AlScYN3 (space group P3m1), ε_biax = -2% in the (0001) plane | PW91 | elastic strain energy: 13.65 meV per atom | average in-plane stress (tensile positive): -9.622 GPa
CuGe2N3 (space group Cmc2_1) | HSE06 | V/N: 11 A^3/atom
ordered SnSe0.5Te0.5 (space group C2/m), 2D slab, thickness 1 layer | rev-vdW-DF2 | CBM depth below vacuum: 3.6 eV
alpha-Ti (space group P6_3/mmc) | PW91 | density of electronic states g(E) within roughly 0.2 eV on either side of the Fermi level: 1.060 states/eV per atom | avg. Fermi velocity vF: 2.759 10⁵ m/s
L12 Al3Sc, under an applied pressure of 10 GPa | r2SCAN | lowest ω_opt(Γ) (< 0 if imaginary): 281.3 cm^-1 | electron-phonon interaction constant lambda: 0.166 | average distance an electron travels between collisions at room temperature: 29.71 nm
Li2O (space group Fm-3m), under an applied pressure of 2 GPa | PBEsol | lowest ω_opt(Γ) (< 0 if imaginary): 469.9 cm^-1 | κl,avg (300 K): 25.17 W/m·K
InMg3 (space group P6_3/mmc) | SCAN | V/N: 22 A^3/atom
Cs2RbCl3F12 (space group C2/m) | HSE06, of the electrons alone, at long wavelengths | n_max − n_min: 0.222 | index of refraction: 1.487